DFT results

monoclinic V2P3O10 (P2_1/m, #11) by r2SCAN + SOC → orbital moment μ_L of V for b-axis magnetisation -0.037 Bohr magnetons, μ_orb of V (spins ∥ [1 0 0.43]) -0.036 Bohr magnetons
orthorhombic TiCoSn (Pnma, #62) by r2SCAN + SOC → orbital moment μ_L of Ti for b-axis magnetisation -0.003 Bohr magnetons, orbital moment μ_L of Co for b-axis magnetisation 0.062 Bohr magnetons
monoclinic CuMgMn3O8 (C2/m, #12) by r2SCAN + SOC → μ_orb of Cu (spins ∥ [0.19 0 1]) 0.028 Bohr magnetons, orbital moment μ_L of Cu for b-axis magnetisation 0.029 Bohr magnetons
tetragonal Mn2RuSn (I-4m2, #119) by r2SCAN + SOC → m_orb(Ru) for M ∥ c -0.002 Bohr magnetons, Ru orbital magnetic moment (spin quantization axis along a) 0.010 Bohr magnetons, Sn orbital magnetic moment (spin quantization axis along a) 0.000 Bohr magnetons
orthorhombic NiCu (Pmmn, #59) by r2SCAN + SOC → Ni orbital magnetic moment (spin quantization axis along a) 0.055 Bohr magnetons, orbital moment μ_L of Ni for b-axis magnetisation 0.046 Bohr magnetons
Hf2CrZn (P4/mmm) by r2SCAN + SOC → m_orb(Cr) for M ∥ c -0.090 Bohr magnetons, Cr orbital magnetic moment (spin quantization axis along a) -0.072 Bohr magnetons
hexagonal Y2MnCo3 (P6_3/mmc, #194) by r2SCAN + SOC → m_orb(Co) for M ∥ c 0.084 Bohr magnetons, Co orbital magnetic moment (spin quantization axis along a) 0.076 Bohr magnetons
cubic Ni8RuSe8 (Fm-3m, #225) by r2SCAN + SOC → Ni orbital magnetic moment (spin quantization axis along a) 0.009 Bohr magnetons